First-principles data

Crystal  Space group  Method  Remark  Result
NaBaHfSbO₆  #129  HSE06 hybrid DFT  -  cell volume V (20 atoms) 266.2 Å³
Ni₅CuZn₃  #107  r2SCAN meta-GGA  -  unit cell volume (Z = 2) 203.2 Å³
InAlGa2S6  Cm  DFT-LDA  -  unit-cell volume 389.9 Å³; number of atoms in the cell 20
K₃Tl₂AuO₂Te  #115  DFT-LDA  -  cell volume V (9 atoms) 239.7 Å³
hcp Li  -  DFT (PBEsol)  -  unit-cell volume 40.18 Å³; number of atoms in the cell 2
TaVS₅  #25  DFT (PBEsol)  doubtful: it relaxed to a cell whose proportions differ from the given one's by over 8%  cell volume V (14 atoms) 363.2 Å³
RhNiMg₂  #123  HSE06 hybrid DFT  -  unit-cell volume 56.79 Å³; number of atoms in the cell 4
K2SbBr6  P21/c  r2SCAN meta-GGA  -  cell volume 610.6 Å³; number of atoms in the cell 18